Simulation summary

We ran r2SCAN on HfZn2Al3 [Cmmm] and found that its elastic stiffness C11 is 185 GPa, its elastic stiffness C12 is 65.4 GPa, its elastic stiffness C13 is 66.7 GPa, its elastic stiffness C22 is 165 GPa, its elastic stiffness C23 is 77.1 GPa and its elastic stiffness C33 is 177 GPa.
We ran r2SCAN on Mn2LaGeC [Cmcm, orthorhombic] and found that its elastic stiffness C44 is 52.2 GPa, its elastic stiffness C55 is 84.3 GPa and its elastic stiffness C66 is 66.3 GPa.